Task: estimate the r2SCAN result for SrPdPtSn (R3m, no. 160).
Answer: formation energy from the elements -0.78 eV atom⁻¹

Q: What does r2SCAN give for CaCuAuP (P4/nmm, no. 129)?
A: The formation energy from the elements is -0.70 eV atom⁻¹.

Q: What does r²SCAN+rVV10+SOC give for Sc3InS6 (R3, no. 146)?
A: The formation energy from the elements is -1.89 eV atom⁻¹.

Task: estimate the r2SCAN result for GeSb4As3 (R3m).
Answer: formation energy from the elements 0.04 eV atom⁻¹

Q: What does rVV10 give for Ta2SiP (P4mm, no. 99)?
A: The formation energy from the elements is -0.36 eV atom⁻¹.

Task: estimate the B3LYP result for Zn3In2S6 (P3m1, no. 156).
Answer: formation energy from the elements -0.79 eV atom⁻¹

Task: estimate the LDA result for ordered Mg0.25Zn0.75S0.5Se0.5 (Fmm2, no. 42).
Answer: formation energy from the elements -0.91 eV atom⁻¹

Q: What does LAK give for ordered In0.75Al0.25P0.5Sb0.5 (Pm, no. 6) (remark: doubtful: it includes the strain energy of another functional's geometry)?
A: The formation energy from the elements is -0.28 eV atom⁻¹.

Q: What does r2SCAN give for Ti2Nb4O (C2/m, no. 12)?
A: The formation energy from the elements is -0.79 eV atom⁻¹.

Task: estimate the r²SCAN+D3(BJ) result for In2Ga2Sb3As (Pm).
Answer: formation energy from the elements -0.23 eV atom⁻¹

Task: estimate the r²SCAN+rVV10 result for BaSr3Pt (Pmn21).
Answer: formation energy from the elements -0.43 eV atom⁻¹

Task: estimate the r2SCAN result for Sr2Pd2Ag15 (R-3m, no. 166).
Answer: formation energy from the elements -0.13 eV atom⁻¹